K2TeI2Br2 in Amm2
functional: r²SCAN
cell volume V: 1145 Å³
number of atoms in the cell: 28

ordered InAs0.75Sb0.25 in Pmm2
functional: MS-PBEl
cell volume V (8 atoms): 244.8 Å³

InGaS2 in Cm
functional: HSE06+D3
cell volume V: 188.9 Å³
number of formula units Z: 2

NbRuNiCu in Pmmm
functional: PBEsol
cell volume V: 52.04 Å³
number of atoms in the cell: 4

ordered Zr0.5Ti0.5N in R3m
functional: r²SCAN
cell volume V (hexagonal axes): 163.1 Å³
number of atoms in the cell: 12

BaSc2Ge2 in I4/mmm
functional: r2SCAN+rVV10
cell volume V: 273.0 Å³
number of atoms in the cell: 10

C20H14N2 in P-1
functional: r2SCAN+D3(BJ)-ATM
cell volume V (Z = 2): 645.7 Å³

Cu3Ir4Sn2 in P-3m1
functional: HISS
cell volume V (Z = 1): 129.9 Å³
volume per atom: 14.44 Å³